orthorhombic Ta<sub>2</sub>Ba<sub>5</sub>O<sub>10</sub> (space group Cmc2<sub>1</sub>, No. 36) was studied in r2SCAN, where its electron effective mass m<sub>e</sub>* along the c direction equals 0.84 mₑ, its electron effective mass m<sub>e</sub>* along the a direction equals 0.87 mₑ and its effective mass of electrons along the crystallographic b axis equals 1.1 mₑ.
Within r²SCAN + SOC, triclinic C<sub>12</sub>H<sub>9</sub>ClN<sub>2</sub>O (space group P-1, No. 2) is found to have a r2SCAN E<sub>g</sub> w/ SOC of 2.80 eV.
Within r2SCAN, melilite-type Be<sub>2</sub>Y<sub>2</sub>SiO<sub>7</sub> is found to have a rigidity modulus of 97 GPa and a tensile modulus of 245 GPa.
Within r2SCAN, tetragonal Al<sub>2</sub>IrMn (space group I4/mmm, No. 139) is found to have an electric field gradient V<sub>zz</sub> at Mn of 4.54 ×10²¹ V/m², a Mn quadrupolar asymmetry parameter η<sub>Q</sub> of 0.00, a magnitude of the Mn quadrupole coupling constant of 36.3 MHz, a maximum manganese nuclear quadrupole resonance (NQR) frequency of 10.9 MHz, an electric field gradient V<sub>zz</sub> at Al of -0.48 ×10²¹ V/m² and an Al quadrupolar asymmetry parameter η<sub>Q</sub> of 0.00.
cubic GaLuF<sub>6</sub> (space group Fm-3m, No. 225) was studied in r2SCAN, where its heat of formation equals -3.62 eV atom⁻¹.
Within r2SCAN, a crystalline Ti<sub>3</sub>TaC<sub>4</sub> gate electrode on HfO<sub>2</sub>, with 4.5 O/nm² at the interface (remark: a learned potential made the glass) is found to have a vacuum work function of the separated metal slab of 5.053 eV.
trigonal ordered MgTe<sub>0.5</sub>Se<sub>0.5</sub> (space group P3m1, No. 156) was studied in r²SCAN+rVV10, where its ratio of bulk modulus to shear modulus equals 3.00, its longitudinal speed of sound equals 4.18 km s⁻¹, its shear wave velocity equals 2.01 km s⁻¹, its v<sub>m</sub> equals 2.26 km s⁻¹, its θ<sub>D</sub> equals 217 K and its glass limit of κ<sub>lat</sub> equals 0.48 W/m·K.
CuF3 (space group P6322) was studied in PBEsol (remark: without LO-TO splitting), where its top zone-centre optical mode equals 519 cm-1.
cubic PtTiSi (space group F-43m, No. 216) (under biaxial strain of -0.5% in the (001) plane) was studied in GW (G₀W₀@r²SCAN), where its calculated band-gap energy equals 1.34 eV.
orthorhombic NaOH·H<sub>2</sub>O (space group Pbca, No. 61) was studied in r²SCAN+rVV10, where its energy above the convex hull equals 0.0 meV/atom, its atomisation energy per atom equals 3.60 eV atom⁻¹ and its density equals 1.89 g cm⁻³. As measured, NaOH·H2O (Pbca) has a density of 1710 kg/m³.
Sr2CoRhO6 (space group C2/m) was studied in r²SCAN+U, where its vibrational Helmholtz energy A<sub>vib</sub> at 50 K equals 56 meV/atom, its vibrational Helmholtz energy A<sub>vib</sub> at 100 K equals 54 meV/atom, its vibrational Helmholtz energy A<sub>vib</sub> at 200 K equals 43 meV/atom, its vibrational Helmholtz energy A<sub>vib</sub> at 298 K equals 23 meV/atom, its vibrational Helmholtz energy A<sub>vib</sub> at 600 K equals -75 meV/atom and its vibrational Helmholtz energy A<sub>vib</sub> at 1000 K equals -261 meV/atom.
Within r²SCAN with HSE06 band edges, Al substituting for Si in tetragonal CdBeSi<sub>2</sub>P<sub>4</sub> (space group I-4, No. 82) (2b site (0, 0, 0.5), under growth conditions most favorable to the defect) is found to have a formation energy (E<sub>F</sub> = E<sub>g</sub>/2) of 0.10 eV.